Simulation summary

r2SCAN+rVV10 run on body-centered tetragonal In(110)/ε-Cu₁₅Si₄(100) interface finished: ideal work of separation = 1.97 J m⁻², shortest film–substrate distance = 2.59 angstrom, Φ(film) − Φ(substrate) = -0.581 eV
DD-RSH-CAM run on ScSiTe₃ (P3̄1m), Hᵢ center finished: transition level ε(+1/-1) measured from the VBM = 0.82 eV, transition level ε(+1/-1) measured down from the CBM = 0.56 eV